First-principles data

## Co2 Se4 V1 [C2/m]
r²SCAN results
net magnetization: 0.28 T
spin polarization at the Fermi level: 99 %

## As1 Ba1 [Immm]
r²SCAN+rVV10 results
electric field gradient Vzz at Ba: -7.25 ×10²¹ V/m²
quadrupole asymmetry parameter for barium: 0.45
magnitude of e²qQ/h at the Ba site: 41.4 MHz
highest zero-field quadrupole resonance frequency of the Ba nuclei: 21.4 MHz
electric field gradient Vzz at As: 28.9 ×10²¹ V/m²
quadrupole asymmetry parameter for arsenic: 0.15

## C12H12Cl4Cu2N6 [C2/c]
r²SCAN+rVV10 results
density of states effective mass for electrons: 10 mₑ
effective density of states in the conduction band at 300 K: 8.1e+20 cm^-3
CB1–CB2 separation within the CBM spin channel: 0.00 eV
hole effective mass mh*: 11 mₑ
hole DOS mass mdh: 7.5 mₑ
NV (300 K): 5.1e+20 cm^-3

## B2 Ga1 Ru5 W2 [P4/mbm]
r²SCAN results
Im ε_inter at ħω = 0.5 eV: 36
Im ε_inter at ħω = 0.75 eV: 21
Im ε_inter at ħω = 1 eV: 18
Im ε_inter at ħω = 1.25 eV: 30
Im ε_inter at ħω = 1.5 eV: 32
Im ε_inter at ħω = 2 eV: 27

## Pd1 Zr3 [Pm-3n]
PBEsol+SOC results
density of electronic states g(E) within roughly 0.2 eV on either side of the Fermi level: 1.255 states/eV per atom

## Au1 Sb1 Sn1 [F-43m]
GGA-PBEsol results
minimum optical phonon frequency ω_min at the Γ point (imaginary modes negative): 93.11 1/cm

## (110)-oriented βII-Li2ZnSiO4 surface, top layer Zn, then O, from the bulk band edges
HSE results
surface ionization potential (IP): 7.15 eV

## Cu3 Mg1 [Pm-3m]
r²SCAN results
ρ: 6.90 g/cc
energy of cohesion: 3.37 eV/atom
D(EF): 0.299 per eV per atom

## TaRhPt [P63/mmc]
HSE results
minimum optical phonon frequency ω_min at the Γ point (imaginary modes negative): 65.52 1/cm

## CrB-type ThRu
r²SCAN results
orbital-resolved DOS at EF for Th 6d (eV⁻¹ per Th atom): 0.45
orbital-resolved DOS at EF for Th 5f (eV⁻¹ per Th atom): 0.14
orbital-resolved DOS at EF for Ru 4d (eV⁻¹ per Ru atom): 0.38

## C3 Ta2 Ti2 [C2/m]
GGA-PBEsol results
volume per atom: 11.8 Å³/atom

## C7H6N2S3 [P21/c]
r²SCAN+rVV10 shifted to the HSE06 gap results
theoretical absorption onset energy minus bandgap: 0.17 eV
direct absorption edge (α = 10 μm⁻¹): 2.48 eV
direct optical absorption coefficient α at λ = 589 nm: 0.00 per μm
photovoltaic efficiency limit of a 0.5 μm film from direct optical transitions: 12.6 %

## La2MgVO6 [P21/c]
r²SCAN+U results
hole effective mass at 25° from the normal to the bc plane: 7.8 mₑ
hole effective mass along [010]: 8.3 mₑ
mh* at 5° from [10−1]: 31 mₑ

## Ag4 Au3 Ge1 [Immm]
r²SCAN results
ρλ along the worst axis: 14.8 ×10⁻¹⁶ Ω m²

## H5 K3 Zn1 [I4/mcm]
HSE results
theoretical direct band gap: 4.85 eV
theoretical fundamental gap including spin–orbit effects: 4.81 eV

## Fe1 Mn1 W1 [R-3m]
r²SCAN results
remark: metallic, and in good metals electrons carry most of the heat
Pugh ratio (K/G): 1.62
longitudinal sound velocity: 5.36 km/s
transverse elastic wave velocity vt: 3.12 km/s
Debye velocity: 3.46 km/s
Debye temperature θD: 441 K
theoretical minimum κL: 1.2 W m⁻¹ K⁻¹

## Hf1 S2 [R-3m], Hf vacancy
HSE results
charge-state transition level (+2/0) referenced to the VBM: 0.52 eV
charge-state transition level (+2/0) under the CBM: 1.26 eV
charge-state transition level (0/−2) referenced to the VBM: 1.13 eV
charge-state transition level (0/−2) under the CBM: 0.65 eV
charge-state transition level (−2/−4) referenced to the VBM: 1.53 eV
charge-state transition level (−2/−4) under the CBM: 0.25 eV

## C10H10CaO8S2 [P-1]
r²SCAN+rVV10 results
average Bader charge of Ca: 1.69 e
average Bader charge of H: 0.31 e
average Bader charge of C: -0.05 e
average Bader charge of O: -1.39 e
average Bader charge of S: 3.39 e

## H2 N6 Ti1 Zr6 [R3m]
anisotropic Eliashberg theory in r²SCAN results
Tc within anisotropic Migdal-Eliashberg theory at the r2SCAN level: 5.8 K

## O48 Sc7 Ta1 W12 [P1]
HSE results
theoretical band-gap energy: 0.54 eV

## Cu1 Ge1 Sc1 [P-62m], neutral Ge vacancy, 1a site (0, 0, 0), Ge-rich conditions
r²SCAN results
E_f (unrelaxed): 2.89 eV
change in total magnetization: 0.0 μB

## Bi3 Ca2 In4 [C2/m]
r²SCAN+rVV10 results
orbital-resolved DOS at EF for Ca 3d (eV⁻¹ per Ca atom): 0.39
orbital-resolved DOS at EF for In 5s (eV⁻¹ per In atom): 0.12
orbital-resolved DOS at EF for In 5p (eV⁻¹ per In atom): 0.35
orbital-resolved DOS at EF for Bi 6s (eV⁻¹ per Bi atom): 0.025
orbital-resolved DOS at EF for Bi 6p (eV⁻¹ per Bi atom): 0.49

## Al1 Y1 Zr2 [Cmcm]
r²SCAN results
DOS at the Fermi level: 1.07 per eV per atom

## Na2C6O4Br2·4H2O [P-1]
r²SCAN+SOC results
r2SCAN band gap with spin-orbit coupling: 1.58 eV